Formula	Space group	Case	Method	Result
WMoO4	Cmmm	-2.25% uniaxial strain along [001]	r²SCAN	longest distance from O to its first shell of neighbours 2.041 Å; mean transverse strain 0.462 %
C16H11ClO	P1, #1	-	r²SCAN+D3(BJ)	longest distance from O to its first shell of neighbours 1.226 Å
C6H6O7	P2_12_12_1, #19	external pressure of 1.5 GPa	r²SCAN+D3(BJ)	longest distance from O to its first shell of neighbours 1.424 Å; change in volume -5.978 %
C4H6O2S2	P-1, #2	external pressure of 4.5 GPa	HSE06+D3	longest distance from O to its first shell of neighbours 1.232 Å; change in volume -18.77 %